AuGa3Y (I-4m2) by r2SCAN => zz component of the Y electric-field-gradient tensor in its principal axis system 2.09 ×10²¹ V/m², EFG asymmetry parameter η at the Y site 0.00
GeMg2N4Si (Pmn2_1) by GW (G₀W₀@r2SCAN) => computed min. direct gap 4.56 eV, quasiparticle residue at the top of the valence band 0.79, quasiparticle weight at the conduction band minimum 0.83, bandgap calculated with spin–orbit coupling (SOC) 4.56 eV, computed min. direct gap (incl. SOC) 4.56 eV
tetragonal scheelite bismuth vanadate by PBE => heat of formation -1.96 eV per atom
AgAlCu (P2_1/m) by r2SCAN => mean Bader basin volume V_Bader of Cu 14.5 Å^3, mean Bader basin volume V_Bader of Ag 19.0 Å^3, mean Bader basin volume V_Bader of Al 9.9 Å^3